Calculated properties

[r2SCAN meta-GGA] Ag4AuZn3 (space group Pmm2): ħω_p = 7.60 eV, vF,rms = 12.0 ×10⁵ m/s, electrical resistivity times electron MFP = 10.7 ×10⁻¹⁶ Ω m², lowest Drude plasma frequency = 7.09 eV, maximum plasma frequency = 8.31 eV, ρλ product along the best axis = 9.43 ×10⁻¹⁶ Ω m²
[HSE06 + SOC] junction between Si1−xGex (x = 0.28125) and Si1−xGex (x = 0.40625) on Ge(110): CBO (Si0.59375Ge0.40625 relative to Si0.71875Ge0.28125) = 0.079 eV, VBO (Si0.71875Ge0.28125 relative to Si0.59375Ge0.40625) = -0.057 eV, calculated Eg(Si0.71875Ge0.28125) = 0.848 eV, calculated Eg(Si0.59375Ge0.40625) = 0.870 eV
[r2SCAN+U+rVV10] MoOBr2 (space group P42/mcm): ρ_calc = 4.89 g/cc, energy above the convex hull of competing phases = 50 meV atom⁻¹
[r2SCAN meta-GGA] IrIn2 (space group Fddd), biaxially strained by +3% in the (001) plane, cell otherwise fixed: near-Fermi-level density of states (DOS, window half-width ≈ 0.4 eV) = 0.538 states/eV per atom, energy relative to the unstrained structure = 28.94 meV atom⁻¹, mean in-plane stress σ∥ (positive = tensile) = 7.135 GPa
[Boltzmann equation in PET-MAD, on a structure that the potential relaxed and DFT didn't] KNaHF (space group R3m), temperature: 300: relative coherence contribution to the lattice thermal conductivity at room temperature (BTE, machine-learned potential) = 9.98 %, four-phonon scattering fraction for heat-carrying phonons at room temperature (BTE, MLIP) = 20.5 %, κ-weighted median phonon MFP (MLIP, BTE, 300 K) = 5.6 nm, MLIP lattice thermal conductivity in the a direction at room temperature from the phonon BTE = 1.91 W/mK, κL along b at room temperature (BTE, MLIP) = 1.91 W/mK, κL along c at room temperature (MLIP-BTE) = 2.08 W/mK
[r2SCAN meta-GGA] FeN (space group F-43m), neutral N monovacancy, at the N-rich extreme: formation energy before relaxation = 1.96 eV
[r2SCAN meta-GGA] YMnAl2 (space group Cmcm): EFG tensor eigenvalue Vzz for Al = 1.86 ×10²¹ V/m², Al quadrupolar asymmetry parameter ηQ = 0.09, magnitude of the Al quadrupole coupling constant = 6.58 MHz, highest zero-field quadrupole resonance frequency of the Al nuclei = 1.97 MHz
[DFT (PBEsol)] CaMg2Pd3 (space group P4/mmm), in the CaMg2Ag3 lattice: wavenumber of the lowest-lying optical phonon at the Brillouin zone centre (negative if imaginary) = 59.69 cm^-1
[r2SCAN meta-GGA] Li2Np3PuS6 (space group C2/m): μ0M = 0.81 T, spin polarization at the Fermi level = 42 %
[HSE03] layered LiCrO2 (space group R-3m), -1.6% uniaxial strain along [0001] (remark: not the ground state): magnetization M = 0.8 μ_B/atom
[r2SCAN meta-GGA] Tb3NiSi2 (space group Pnma): worst-axis resistivity scaling figure of merit ρ0 × λ = 83.7 ×10⁻¹⁶ Ω m², current spin polarization = 8 %
[r2SCAN meta-GGA] RbNTeO3F4 (space group P-1): ⟨q_Bader⟩(Rb) = 0.94 e, ⟨q_Bader⟩(N) = 0.90 e, ⟨q_Bader⟩(Te) = 2.73 e, ⟨q_Bader⟩(O) = -0.56 e, ⟨q_Bader⟩(F) = -0.72 e